GaZnRuNi (F-43m); r2SCAN meta-GGA; stiffness coefficient c11: 273 GPa; stiffness coefficient c12: 160 GPa; stiffness coefficient c44: 111 GPa
BeRb2F4 (Pnma); r2SCAN meta-GGA; stiffness coefficient c11: 56.7 GPa; stiffness coefficient c12: 23.0 GPa; stiffness coefficient c13: 23.8 GPa; stiffness coefficient c22: 53.2 GPa; stiffness coefficient c23: 18.8 GPa; stiffness coefficient c33: 51.8 GPa
La2Rh3Ir2B4 (Fmmm); r2SCAN meta-GGA; stiffness coefficient c11: 410 GPa; stiffness coefficient c12: 113 GPa; stiffness coefficient c13: 110 GPa; stiffness coefficient c22: 281 GPa; stiffness coefficient c23: 134 GPa; stiffness coefficient c33: 378 GPa
Fe2ScLaGe2C (Cm); r2SCAN meta-GGA; stiffness coefficient c11: 170 GPa; stiffness coefficient c12: 49.7 GPa; stiffness coefficient c13: 61.1 GPa; stiffness coefficient c22: 187 GPa; stiffness coefficient c23: 82.5 GPa; stiffness coefficient c33: 127 GPa